First-principles data

BaCs2O4Pt (I-4m2) / MACE-MPA-0 (machine-learned potential) / unit cell volume (16 atoms): 346.4 Å³
InAl5As3Bi3 (P3m1) / r²SCAN / unit cell volume: 339.7 Å³ / number of formula units Z: 1 / volume per atom: 28.31 Å³
cubic O3Y2 (Ia-3) / PBE / cell volume V: 1210 Å³ / number of atoms in the cell: 80 / volume per atom: 15.13 Å³
ReSe7TeW3 (P3m1) / HSE06+D3(BJ) / cell volume: 230.5 Å³ / number of atoms in the cell: 12 / volume per atom: 19.21 Å³
Ga3O (P6322) / r²SCAN / cell volume (8 atoms): 123.4 Å³
AuGaIn2O5 (P63/mmc) / r²SCAN / conventional cell volume (Z = 2): 233.1 Å³ / volume per atom: 12.95 Å³
Co4Mo3Si4V (P-43m) / PET-OMat-S (machine-learned potential) / unit cell volume: 167.5 Å³ / number of formula units Z: 1
Ag2Ga3Zn3 (R32) / HSE06 / volume of the conventional unit cell (hexagonal axes): 398.3 Å³ / number of atoms in the cell: 24 / volume per atom: 16.59 Å³
Pt2Sn (P63/mmc) / PET-OMat-S (machine-learned potential) / volume of the unit cell (6 atoms): 104.9 Å³ / volume per atom: 17.49 Å³
O7Pb3Ti2 (I4/mmm) / PBEsol / unit-cell volume (Z = 2): 314.9 Å³
ScGeSbSe4 (R3m) / LDA / cell volume V (hexagonal axes, 21 atoms): 488.6 Å³
MoSe4W (P-6m2) / PBE+U+D3(BJ) / cell volume: 118.6 Å³ / number of formula units Z: 1
Ca2Ge3MgPt4 (P-4m2) / revTPSS / conventional cell volume: 186.7 Å³ / number of formula units Z: 1
N5Sc4Y (I4/mmm) / PBE / unit cell volume: 244.2 Å³ / number of atoms in the cell: 20
I7SbSe2 (P21/m) / r2SCAN+D4 / unit cell volume: 789.4 Å³ / number of atoms in the cell: 20
PdPt3Si4 (Pm) / PET-OMat-S (machine-learned potential) / cell volume: 122.1 Å³ / number of atoms in the cell: 8
AlBN2 (Pmc21) / PBEsol / unit-cell volume: 64.32 Å³ / number of formula units Z: 2 / volume per atom: 8.040 Å³
AlCu2FeTe4 (P-4m2) / r2SCAN+rVV10 / unit-cell volume (Z = 1): 211.8 Å³
PtRuSc2 (P4/mmm) / r²SCAN / conventional cell volume (4 atoms): 67.80 Å³ / volume per atom: 16.95 Å³
Ag3Au4Pd (I4/mmm) / r²SCAN / unit-cell volume: 272.6 Å³ / number of formula units Z: 2 / volume per atom: 17.04 Å³
Fe6Ge2Si (P-62m) / SCAN / cell volume (Z = 1): 108.1 Å³
Fe3Mo (Pm-3n) / MS-B86bl (remark: doubtful) / volume of the conventional unit cell: 99.96 Å³ / number of atoms in the cell: 8
AgBr2FeO (C2/c) / r2SCAN+U+rVV10 / cell volume (Z = 8): 944.0 Å³
BSc3Se6 (Cmc21) / r²SCAN / unit cell volume: 866.8 Å³ / number of atoms in the cell: 40
ordered Cs0.6K0.4Cl (P4/mmm) / PET-OMat-S (machine-learned potential) / unit cell volume: 336.8 Å³ / number of atoms in the cell: 10
AuNiPdSn (P3m1) / PBEsol / unit cell volume (4 atoms): 70.81 Å³
Cd5HgS2Se4 (P1) / r²SCAN / conventional cell volume: 334.0 Å³ / number of atoms in the cell: 12 / volume per atom: 27.83 Å³
Ge2HfO6 (Pbcn) / HSEsol / unit cell volume: 346.0 Å³ / number of atoms in the cell: 36
FeGaMn2 (F-43m) / r²SCAN (remark: doubtful) / volume of the conventional unit cell (Z = 4): 199.6 Å³
ordered FeSn0.5Ge0.5 (P21212) / r²SCAN / volume of the conventional unit cell (80 atoms): 1482 Å³
In6S2Se3Te (Cm) / r2SCAN+rVV10 / volume of the unit cell: 711.5 Å³ / number of atoms in the cell: 24
Al2As6Ga3In (C2) / PBEsol / cell volume V: 565.1 Å³ / number of formula units Z: 2 / volume per atom: 23.54 Å³